Calculated properties

CeIr₂Ge₂ [P4/nmm] | r2SCAN meta-GGA | average atomic basin volume of cerium from Bader analysis: 19.4 Å³ | average atomic basin volume of iridium from Bader analysis: 21.7 Å³ | average atomic basin volume of germanium from Bader analysis: 14.2 Å³